1. NiRh$_2$Sn$_4$ (R$\bar{3}$m): r2SCAN meta-GGA bulk resistivity times mean free path along the axis where the product is largest 34.2 ×10⁻¹⁶ Ω m²
2. ordered Ti$_3$RuZn$_{1.5}$Cd$_{0.5}$ (I4mm): r2SCAN meta-GGA average DOS within approximately ±0.4 eV of the Fermi level 0.634 states/eV per atom, Hill shear modulus 68.36 GPa, VRH-averaged elastic modulus E 177.3 GPa, largest normal-mode wavenumber at the simulation cell's Brillouin-zone center 305.8 cm^-1, mixing enthalpy with respect to P4/mmm Ti$_3$RuZn$_2$ and P4/mmm Ti$_3$RuCd$_2$ 22.94 meV per atom, Poisson's ratio (Hill) 0.297
3. Hf$_2$NiZn (P4/mmm): r2SCAN meta-GGA d$_{NN}$(Hf–Ni) 2.75 Å, d$_{NN}$(Hf–Zn) 2.83 Å
4. film of fcc nickel (100) on orthorhombic calcium manganite (010): r²SCAN+rVV10 (remark: this method failed a lab check: work of separation) ideal work of separation (W$_{sep}$) 3.25 J m-2
5. K2NiF4-type Sr$_2$RuO$_4$: DFT-LDA formation energy per atom -2.48 eV atom⁻¹
6. LiInThBr$_6$ (P$\bar{3}$1c): r²SCAN+rVV10 bandgap pressure coefficient α$_P$ -315 meV/GPa, computed band gap volume deformation potential 4.81 eV, computed dE_g^dir/d ln V 4.81 eV, inverse volume compressibility 15.2 GPa
7. Bi$_{12}$SnO$_{20}$ (I23), conduction-band electrons: HSE06 + SOC (S²σ/τ)_max at T = 300 K 6.5 ×10¹⁰ W/(m K² s), (S²σ/τ)_max at T = 600 K 15 ×10¹⁰ W/(m K² s), (S²σ/τ)_max at T = 900 K 21 ×10¹⁰ W/(m K² s)
8. SbP$_3$Se$_9$ (Cc): r²SCAN+rVV10 energy above the ground-state hull 104 meV per atom, energy of cohesion 2.92 eV atom⁻¹, ρ 3.95 g/cm^3, heat of formation with spin-orbit effects included -0.013 eV atom⁻¹
9. C$_7$H$_6$N$_6$O$_2$ (P$\bar{1}$): r²SCAN+rVV10 d$_{NN}$(H–N) 1.02 Å, d$_{NN}$(C–H) 1.08 Å, d$_{NN}$(O–N) 1.22 Å, N–N nearest-neighbor distance 1.27 Å, d$_{NN}$(C–N) 1.33 Å, C–C nearest-neighbor distance 1.38 Å
10. Ba2Cr3As2O2 (I4/mmm), neutral As vacancy, As-rich: r2SCAN meta-GGA unrelaxed defect formation energy 3.02 eV, ΔM$_{net}$ 0.0 μ_B
11. film of tetragonal SmSF (001) on cubic sodium sulfide (111): r²SCAN+rVV10 ideal work of separation (W$_{sep}$) 0.364 J m-2, minimum atom–atom distance between film and substrate 2.74 Å, dipole-induced potential shift at the interface 0.949 eV
12. barite-type PbCrO$_4$: r²SCAN+rVV10 magnetization M 0.00 μ_B/atom
13. RhAsO$_4$ (Cmmm), same cell size and shape as RhSbO$_4$: DFT (PBEsol) computed band gap 0.00 eV
14. Hf$_3$VP$_4$ (P3m1), same cell size and shape as Hf$_3$TiP$_4$: DFT (PBEsol) frequency of the lowest Γ-point optical mode (negative values denote imaginary frequencies) 86.27 cm^-1
15. ScPd3In2 (P-3m1): r2SCAN meta-GGA formation energy per atom -0.78 eV atom⁻¹
16. LaGa2 on N-terminated diamond(110): r2SCAN meta-GGA interface energy 4.63 J m-2
17. In$_3$SeS$_3$ (I$\bar{4}$3m): r2SCAN meta-GGA reflectance at 450 nm 31 %, reflectance at 550 nm 24 %, reflectance at 633 nm 19 %, reflectance at 650 nm 18 %
18. K$_2$SrNb$_2$O$_7$ (I4/mmm), face: (0 0 1): r²SCAN+rVV10, with faces that a learned potential relaxed and DFT didn't E$_f$ (5 nm NP, from slabs relaxed by MLIP, not DFT) -2.867 eV atom⁻¹
19. C$_{32}$H$_{28}$Cl$_4$CuN$_6$O$_2$ (P$\bar{1}$): r²SCAN+rVV10 shifted to the HSE06 gap long-wavelength refractive index 1.73, high-frequency relative permittivity 2.99, 589 nm refractive index 1.76, long-wavelength birefringence 0.241, Δn(589 nm) 0.260, constringence 31
20. Ta2VTe6 (C2/m): r²SCAN+rVV10 shear modulus G 20.4 GPa, modulus of elasticity 50.2 GPa, Poisson coefficient 0.23, ρ 7.89 g/cm^3, inverse volume compressibility 27.3 GPa, A$_U$ 2.0
21. LaPtZn (P$\bar{6}$m2): r2SCAN meta-GGA Re(ε) at 633 nm -9.8, imaginary permittivity ε″ at 633 nm 11
22. BaAuGa (P2$_1$3): r2SCAN meta-GGA phonon free energy at 50 K 17 meV per atom, phonon free energy at 100 K 8 meV per atom, phonon free energy at 200 K -24 meV per atom, phonon free energy at 298 K -67 meV per atom, phonon free energy at 600 K -245 meV per atom, phonon free energy at 1000 K -541 meV per atom
23. AgMg$_2$InS$_4$ (I$\bar{4}$2m), antisite In on the Mg sublattice (In$_{\mathrm{Mg}}$), in the growth environment that most promotes this defect: r²SCAN with HSE06 band edges (remark: further charges may be stable) defect formation energy at the valence band maximum (q = +1) -1.42 eV, defect formation energy at the valence band maximum (q = -1) 4.10 eV
24. CdAl$_4$O$_7$ (C2/c), 600 K: r2SCAN meta-GGA phonon thermal conductivity 4.6 W/(m·K), lattice thermal conductivity κ$_{pure}$ of isotopically pure material 4.6 W/(m·K), κ$_{ph}$ with boundary scattering for 100 nm grains 3.6 W/(m·K), thermal diffusivity of the lattice 1.5 mm²/s, C$_V$ 3.01 MJ/(m³ K), heat-capacity-weighted anharmonic phonon linewidth as a percentage of frequency 2.6
25. ScZr$_3$Al$_8$ (P3m1): r2SCAN meta-GGA reflectance at 450 nm 53 %, reflectance at 550 nm 55 %, reflectance at 633 nm 56 %, reflectance at 650 nm 56 %
26. Mg3CoCl8 (R-3m), at 600 K: r²SCAN+U+rVV10 cubic force at classical thermal amplitudes (% of harmonic) 29, four-phonon scattering as a percentage of all scattering of heat-carrying phonons 12, coherence contribution to lattice thermal conductivity in percent 16
27. half-Heusler ScPdSb (F$\bar{4}$3m), C-on-Sb substitution (C$_{\mathrm{Sb}}$): r²SCAN with HSE06 band edges E(0/−) - E$_{VBM}$ 0.02 eV, E$_{CBM}$ - E(0/−) 0.45 eV
28. KV$_2$AsO$_8$ (C2/m): r2SCAN meta-GGA computed minimum direct band gap 3.18 eV
29. MnRu$_3$Ga$_2$ (Cmmm): r2SCAN meta-GGA partial DOS of Mn 3d states at E$_F$ per eV and Mn atom 0.26, partial DOS of Ru 4d states at E$_F$ per eV and Ru atom 0.70, partial DOS of Ga 4s states at E$_F$ per eV and Ga atom 0.012, partial DOS of Ga 4p states at E$_F$ per eV and Ga atom 0.10
30. BaCaV2O7 (Pnma): r2SCAN meta-GGA Ba 5p orbital occupancy per atom 6.0, normalized first moment of the occupied Ba 5p projected density of states about the VBM -9.85 eV, V 3d orbital occupancy per atom 3.0, normalized first moment of the occupied V 3d projected density of states about the VBM -2.88 eV, O 2p orbital occupancy per atom 4.9, normalized first moment of the occupied O 2p projected density of states about the VBM -1.83 eV
31. KSb(PO$_4$)$_2$ (R$\bar{3}$), free holes: HSE06 + SOC (S²σ/τ)_max at T = 300 K 17 ×10¹⁰ W/(m K² s), (S²σ/τ)_max at T = 600 K 23 ×10¹⁰ W/(m K² s), (S²σ/τ)_max at T = 900 K 21 ×10¹⁰ W/(m K² s)
32. ordered Ge$_{0.5}$SiSn$_{0.5}$C (I$\bar{4}$m2): DFT (PBEsol) frequency of the lowest Γ-point optical mode (negative values denote imaginary frequencies) 117.6 cm^-1